{"compound": "Ga2InTi9", "space_group": "P4/mmm", "method": "r²SCAN", "Drude plasma energy ħΩ_p [eV]": 2.49, "√⟨v_F²⟩ [×10⁵ m/s]": 2.18, "product of electrical resistivity ρ and carrier mean free path λ [×10⁻¹⁶ Ω m²]": 18.3, "minimum plasma energy ħω_p [eV]": 2.42, "max. plasma freq. [eV]": 2.53, "resistivity–mean free path product along the best axis [×10⁻¹⁶ Ω m²]": 17.6}
{"compound": "GdNi4B", "space_group": "P6/mmm", "method": "r²SCAN", "Drude plasma energy ħΩ_p [eV]": 3.51, "√⟨v_F²⟩ [×10⁵ m/s]": 4.01, "product of electrical resistivity ρ and carrier mean free path λ [×10⁻¹⁶ Ω m²]": 16.8, "minimum plasma energy ħω_p [eV]": 2.68, "max. plasma freq. [eV]": 4.75, "resistivity–mean free path product along the best axis [×10⁻¹⁶ Ω m²]": 9.52}
{"compound": "Sc4AuGeC", "space_group": "Cmcm", "method": "r²SCAN", "Drude plasma energy ħΩ_p [eV]": 2.20, "√⟨v_F²⟩ [×10⁵ m/s]": 2.85, "product of electrical resistivity ρ and carrier mean free path λ [×10⁻¹⁶ Ω m²]": 31.4, "minimum plasma energy ħω_p [eV]": 1.39, "max. plasma freq. [eV]": 2.70, "resistivity–mean free path product along the best axis [×10⁻¹⁶ Ω m²]": 20.6}
{"compound": "Sn6Nb6Y", "space_group": "Immm", "method": "r²SCAN", "Drude plasma energy ħΩ_p [eV]": 2.35, "√⟨v_F²⟩ [×10⁵ m/s]": 4.26, "product of electrical resistivity ρ and carrier mean free path λ [×10⁻¹⁶ Ω m²]": 40.5, "minimum plasma energy ħω_p [eV]": 2.27, "max. plasma freq. [eV]": 2.48, "resistivity–mean free path product along the best axis [×10⁻¹⁶ Ω m²]": 34.0}
{"compound": "AlAu4Ge", "space_group": "C2/c", "method": "r²SCAN", "Drude plasma energy ħΩ_p [eV]": 5.65, "√⟨v_F²⟩ [×10⁵ m/s]": 8.29, "product of electrical resistivity ρ and carrier mean free path λ [×10⁻¹⁶ Ω m²]": 13.6, "minimum plasma energy ħω_p [eV]": 5.43, "max. plasma freq. [eV]": 5.85, "resistivity–mean free path product along the best axis [×10⁻¹⁶ Ω m²]": 12.8}
{"compound": "Ca2Au3Sb", "space_group": "Fmmm", "method": "r²SCAN", "Drude plasma energy ħΩ_p [eV]": 3.42, "√⟨v_F²⟩ [×10⁵ m/s]": 5.59, "product of electrical resistivity ρ and carrier mean free path λ [×10⁻¹⁶ Ω m²]": 26.5, "minimum plasma energy ħω_p [eV]": 1.21, "max. plasma freq. [eV]": 4.14, "resistivity–mean free path product along the best axis [×10⁻¹⁶ Ω m²]": 17.2}
{"compound": "β-PaH3", "method": "r²SCAN", "Drude plasma energy ħΩ_p [eV]": 2.19, "√⟨v_F²⟩ [×10⁵ m/s]": 1.45, "product of electrical resistivity ρ and carrier mean free path λ [×10⁻¹⁶ Ω m²]": 18.0, "degree of transport spin polarisation [%]": -6}
{"compound": "Ca3Ag8Al", "space_group": "R3m", "method": "r²SCAN", "Drude plasma energy ħΩ_p [eV]": 3.84, "√⟨v_F²⟩ [×10⁵ m/s]": 5.51, "product of electrical resistivity ρ and carrier mean free path λ [×10⁻¹⁶ Ω m²]": 20.6, "minimum plasma energy ħω_p [eV]": 3.48, "max. plasma freq. [eV]": 4.49, "resistivity–mean free path product along the best axis [×10⁻¹⁶ Ω m²]": 17.0}
{"compound": "Au4Al", "space_group": "Cmmm", "method": "r²SCAN", "Drude plasma energy ħΩ_p [eV]": 7.37, "√⟨v_F²⟩ [×10⁵ m/s]": 12.0, "product of electrical resistivity ρ and carrier mean free path λ [×10⁻¹⁶ Ω m²]": 11.2, "minimum plasma energy ħω_p [eV]": 7.06, "max. plasma freq. [eV]": 7.73, "resistivity–mean free path product along the best axis [×10⁻¹⁶ Ω m²]": 10.9}
{"compound": "Pd8AgSe2", "space_group": "Cm", "method": "r²SCAN", "Drude plasma energy ħΩ_p [eV]": 2.87, "√⟨v_F²⟩ [×10⁵ m/s]": 3.13, "product of electrical resistivity ρ and carrier mean free path λ [×10⁻¹⁶ Ω m²]": 19.8, "minimum plasma energy ħω_p [eV]": 2.69, "max. plasma freq. [eV]": 3.04, "resistivity–mean free path product along the best axis [×10⁻¹⁶ Ω m²]": 17.7}
{"compound": "Ag2Rh2La3Ge4", "space_group": "Immm", "method": "r²SCAN", "Drude plasma energy ħΩ_p [eV]": 3.06, "√⟨v_F²⟩ [×10⁵ m/s]": 3.63, "product of electrical resistivity ρ and carrier mean free path λ [×10⁻¹⁶ Ω m²]": 20.3, "minimum plasma energy ħω_p [eV]": 2.87, "max. plasma freq. [eV]": 3.26, "resistivity–mean free path product along the best axis [×10⁻¹⁶ Ω m²]": 17.5}
{"compound": "Ca2MgCu", "space_group": "Cmcm", "method": "r²SCAN", "Drude plasma energy ħΩ_p [eV]": 4.18, "√⟨v_F²⟩ [×10⁵ m/s]": 5.04, "product of electrical resistivity ρ and carrier mean free path λ [×10⁻¹⁶ Ω m²]": 16.0, "minimum plasma energy ħω_p [eV]": 4.10, "max. plasma freq. [eV]": 4.33, "resistivity–mean free path product along the best axis [×10⁻¹⁶ Ω m²]": 14.6}
{"compound": "Y2Rh", "space_group": "Pnma", "method": "r²SCAN", "Drude plasma energy ħΩ_p [eV]": 2.55, "√⟨v_F²⟩ [×10⁵ m/s]": 2.52, "product of electrical resistivity ρ and carrier mean free path λ [×10⁻¹⁶ Ω m²]": 20.7, "minimum plasma energy ħω_p [eV]": 1.86, "max. plasma freq. [eV]": 3.50, "resistivity–mean free path product along the best axis [×10⁻¹⁶ Ω m²]": 11.7}
{"compound": "BaLaAu10", "space_group": "Pmmm", "method": "r²SCAN", "Drude plasma energy ħΩ_p [eV]": 4.72, "√⟨v_F²⟩ [×10⁵ m/s]": 6.03, "product of electrical resistivity ρ and carrier mean free path λ [×10⁻¹⁶ Ω m²]": 15.2, "minimum plasma energy ħω_p [eV]": 3.42, "max. plasma freq. [eV]": 6.55, "resistivity–mean free path product along the best axis [×10⁻¹⁶ Ω m²]": 9.17}
{"compound": "ZnMg4Ba", "space_group": "Pmma", "method": "r²SCAN", "Drude plasma energy ħΩ_p [eV]": 3.60, "√⟨v_F²⟩ [×10⁵ m/s]": 5.16, "product of electrical resistivity ρ and carrier mean free path λ [×10⁻¹⁶ Ω m²]": 21.4, "minimum plasma energy ħω_p [eV]": 2.25, "max. plasma freq. [eV]": 4.46, "resistivity–mean free path product along the best axis [×10⁻¹⁶ Ω m²]": 15.4}
{"compound": "WNi4Pd3", "space_group": "I4/mmm", "method": "r²SCAN", "Drude plasma energy ħΩ_p [eV]": 3.60, "√⟨v_F²⟩ [×10⁵ m/s]": 2.98, "product of electrical resistivity ρ and carrier mean free path λ [×10⁻¹⁶ Ω m²]": 13.1, "minimum plasma energy ħω_p [eV]": 3.17, "max. plasma freq. [eV]": 3.80, "resistivity–mean free path product along the best axis [×10⁻¹⁶ Ω m²]": 12.1}
{"compound": "PuNpO6Br2", "space_group": "C2/m", "method": "r²SCAN+U", "Drude plasma energy ħΩ_p [eV]": 2.52, "√⟨v_F²⟩ [×10⁵ m/s]": 3.72, "product of electrical resistivity ρ and carrier mean free path λ [×10⁻¹⁶ Ω m²]": 71.8, "minimum plasma energy ħω_p [eV]": 0.07, "max. plasma freq. [eV]": 4.36, "resistivity–mean free path product along the best axis [×10⁻¹⁶ Ω m²]": 24.1}
{"compound": "GaCoMn2N", "space_group": "C2/m", "method": "r²SCAN", "Drude plasma energy ħΩ_p [eV]": 2.08, "√⟨v_F²⟩ [×10⁵ m/s]": 2.52, "product of electrical resistivity ρ and carrier mean free path λ [×10⁻¹⁶ Ω m²]": 30.6, "minimum plasma energy ħω_p [eV]": 1.79, "max. plasma freq. [eV]": 2.40, "resistivity–mean free path product along the best axis [×10⁻¹⁶ Ω m²]": 23.5}
{"compound": "Ru2VTi3", "space_group": "P4/mmm", "method": "r²SCAN", "Drude plasma energy ħΩ_p [eV]": 3.28, "√⟨v_F²⟩ [×10⁵ m/s]": 3.21, "product of electrical resistivity ρ and carrier mean free path λ [×10⁻¹⁶ Ω m²]": 19.8, "minimum plasma energy ħω_p [eV]": 3.01, "max. plasma freq. [eV]": 3.41, "resistivity–mean free path product along the best axis [×10⁻¹⁶ Ω m²]": 18.2}
{"compound": "IrBa3N3", "space_group": "P63/m", "method": "r²SCAN", "Drude plasma energy ħΩ_p [eV]": 1.61, "√⟨v_F²⟩ [×10⁵ m/s]": 2.89, "product of electrical resistivity ρ and carrier mean free path λ [×10⁻¹⁶ Ω m²]": 54.9, "minimum plasma energy ħω_p [eV]": 0.13, "max. plasma freq. [eV]": 2.79, "resistivity–mean free path product along the best axis [×10⁻¹⁶ Ω m²]": 18.4}
{"compound": "SnCuZr", "space_group": "Pnma", "method": "r²SCAN", "Drude plasma energy ħΩ_p [eV]": 3.17, "√⟨v_F²⟩ [×10⁵ m/s]": 4.33, "product of electrical resistivity ρ and carrier mean free path λ [×10⁻¹⁶ Ω m²]": 22.4, "minimum plasma energy ħω_p [eV]": 2.55, "max. plasma freq. [eV]": 3.98, "resistivity–mean free path product along the best axis [×10⁻¹⁶ Ω m²]": 15.2}
{"compound": "ZrCu2TeSeS", "space_group": "C2/m", "method": "r²SCAN", "Drude plasma energy ħΩ_p [eV]": 0.37, "√⟨v_F²⟩ [×10⁵ m/s]": 1.66, "product of electrical resistivity ρ and carrier mean free path λ [×10⁻¹⁶ Ω m²]": 661, "minimum plasma energy ħω_p [eV]": 0.19, "max. plasma freq. [eV]": 0.54, "resistivity–mean free path product along the best axis [×10⁻¹⁶ Ω m²]": 337}
{"compound": "ScHfIrPt", "space_group": "F-43m", "method": "r²SCAN", "Drude plasma energy ħΩ_p [eV]": 6.42, "√⟨v_F²⟩ [×10⁵ m/s]": 6.53, "product of electrical resistivity ρ and carrier mean free path λ [×10⁻¹⁶ Ω m²]": 8.04}
{"compound": "Cu3Pd4Zr2", "space_group": "C2/m", "method": "r²SCAN", "Drude plasma energy ħΩ_p [eV]": 3.53, "√⟨v_F²⟩ [×10⁵ m/s]": 4.05, "product of electrical resistivity ρ and carrier mean free path λ [×10⁻¹⁶ Ω m²]": 17.0, "minimum plasma energy ħω_p [eV]": 2.98, "max. plasma freq. [eV]": 4.03, "resistivity–mean free path product along the best axis [×10⁻¹⁶ Ω m²]": 13.5}